Crystal  Symmetry  Functional  Total spin moment [μB per formula unit]
Bi17LuO36Sc6  P1  r²SCANh  0.00
CsTaCl6  C2/c  DFT-r2SCAN  0.00